Task: estimate the rigid-ion Morse (force field) result for Mg₂ZrGeO₆ [R3].
Answer: unit cell volume (hexagonal axes, Z = 3) 326.5 Å³